Simulation summary

We ran DFT (r2SCAN) on tetragonal FeNi12Ag3 (P4/mmm, no. 123) (remark: doubtful: it includes the strain energy of another functional's geometry) and found that its energy of formation is 0.17 eV/atom.
We ran rVV10 on trigonal Hf2ZrS2Se4 (P3m1, no. 156) and found that its energy of formation is -1.42 eV/atom.
When triclinic CaMg3Ta2N6 (P1, no. 1) is calculated with DFT (r2SCAN), the energy of formation is -1.31 eV/atom.
We ran SevenNet-l3i5 (machine-learned potential) on orthorhombic W4Re3MoSn4 (Amm2, no. 38) and found that its energy of formation is 0.15 eV/atom.
When a random substitutional alloy of Cu2.25Ag0.75PS4 (Pmn21, no. 31) is calculated with DFT (r2SCAN), the energy of formation is -0.33 eV/atom.
When LiPtAl2 (Fm-3m) is calculated with DFT (r2SCAN), the energy of formation is -0.89 eV/atom.
We ran DFT (r2SCAN) on Pa2BeB10 (Pbam) and found that its energy of formation is -0.53 eV/atom.
When Sc5BeAl4 (P4/mmm) is calculated with DFT (r2SCAN), the energy of formation is -0.40 eV/atom.
We ran DFT (r2SCAN) on YPt5Al (P4/mmm) and found that its energy of formation is -0.93 eV/atom.
We ran DFT (PBEsol) on tetragonal ZrTiClF5 (I4mm, no. 107) (remark: not the ground state) and found that its energy of formation is -3.08 eV/atom.
When orthorhombic BeSiBN3 (C222, no. 21) is calculated with DFT (r2SCAN), the energy of formation is -1.25 eV/atom.
When monoclinic SrCd5O6 (C2/m, no. 12) is calculated with DFT (r2SCAN), the energy of formation is -1.54 eV/atom.
When tetragonal CaPdAlSi2 (I-4m2, no. 119) is calculated with r2SCAN+rVV10, the energy of formation is -0.66 eV/atom.
When tetragonal Y2Ru5GeB2 (P4/mbm, no. 127) is calculated with DFT (r2SCAN), the energy of formation is -0.51 eV/atom.
When tetragonal CaCo2Sn2 (I4/mmm, no. 139) is calculated with LAK (remark: doubtful: it includes the strain energy of another functional's geometry), the energy of formation is 0.14 eV/atom.
When tetragonal CaLa2Nb2O9 (I4/mmm, no. 139) is calculated with DFT (r2SCAN), the energy of formation is -3.38 eV/atom.
We ran r2SCAN+rVV10 on C28H12F4I2N2 (P-1) and found that its energy of formation is -0.01 eV/atom.
We ran DFT (r2SCAN) on a random alloy of Gd1.75Y0.25Ti2O7 (Fd-3m) and found that its energy of formation is -3.60 eV/atom.
When triclinic TlInGe2Cl8 (P-1, no. 2) is calculated with r2SCAN+rVV10, the energy of formation is -1.12 eV/atom.
We ran DFT (r2SCAN) on orthorhombic Sr3Mg3Ga8 (Immm, no. 71) and found that its energy of formation is -0.43 eV/atom.
We ran r2SCAN+D4 on phenakite-type FLiBe and found that its energy of formation is -3.35 eV/atom. Experiment gives Li2BeF4 (R-3) a formation enthalpy of -2274 kJ/mol (298 K).
We ran DFT (r2SCAN) on tetragonal KMn3CuAs3 (P4/nmm, no. 129) and found that its energy of formation is -0.47 eV/atom.
We ran hybrid DFT (HSE06) on orthorhombic W2TiC2Si (Amm2, no. 38) (remark: doubtful: it includes the strain energy of another functional's geometry) and found that its energy of formation is -0.15 eV/atom.
When monoclinic NaAsS2 (C2/c, no. 15) is calculated with DFT (PBEsol), the energy of formation is -0.61 eV/atom.